DFT results

crystal & space group & theory & remark & result \\
\hline
rock-salt HfC & Fm-3m & LDA & - & unit cell volume (Z = 4) 95.98 Å³ \\
tetragonal Hg₃CdTe₄ & I4̄2m, tetragonal & LDA & - & cell volume 535.7 Å³; number of formula units Z 2; volume per atom 33.48 Å³ \\
orthorhombic AuPtBa₂ & Amm2, orthorhombic & r2SCAN & - & unit cell volume 252.1 Å³; number of formula units Z 2 \\
Mn5Si3-type Zr5Si3 & P63/mcm & revPBE+D3 & - & unit-cell volume 293.6 Å³; number of atoms in the cell 16; volume per atom 18.35 Å³ \\
tetragonal AlPt₁₂Si₃ & P4/mmm, tetragonal & MACE-MPA-0 (machine-learned potential) & - & cell volume V 238.0 Å³; number of atoms in the cell 16; volume per atom 14.87 Å³ \\
LaAu2Hg2 & I4/mmm & MACE-MPA-0 (machine-learned potential) & - & unit cell volume (Z = 2) 248.9 Å³ \\
tetragonal NiPd₂RuGe₂ & P4̄m2, tetragonal & PBEsol & - & conventional cell volume (6 atoms) 84.70 Å³; volume per atom 14.12 Å³ \\
monoclinic Mn₃CoFe₃ & Cm, monoclinic & PBEsol & doubtful & cell volume (14 atoms) 140.6 Å³; volume per atom 10.04 Å³ \\
trigonal ordered Mg₀.₅Zn₀.₅S & P3m1, trigonal & PBEsol+U & - & cell volume V (4 atoms) 82.41 Å³ \\
monoclinic Sn₃Ag₁₁NiSb & Pm, monoclinic & PBEsol & - & volume of the conventional unit cell 284.5 Å³; number of formula units Z 1 \\
rhombohedral Ga₃In₅Tl₃AuCs₈ & R3̄, rhombohedral & r2SCAN+rVV10 & - & volume of the unit cell (hexagonal axes, 120 atoms) 4888 Å³; volume per atom 40.73 Å³ \\
wurtzite MnSe & - & PBE & - & volume of the unit cell (Z = 2) 98.20 Å³ \\
Ba2CrF6 & P-1 & r2SCAN+U & - & unit cell volume (18 atoms) 277.7 Å³ \\
tetragonal Al₃Cu₄Hf & P4/mmm, tetragonal & r2SCAN & - & cell volume V 110.9 Å³; number of atoms in the cell 8; volume per atom 13.87 Å³ \\
PdInF6 & P-1 & r2SCAN & - & cell volume 108.7 Å³; number of atoms in the cell 8; volume per atom 13.59 Å³ \\
tetragonal CaB₂C₂ & I4/mcm, tetragonal & r2SCAN & - & volume of the conventional unit cell 211.2 Å³; number of formula units Z 4; volume per atom 10.56 Å³ \\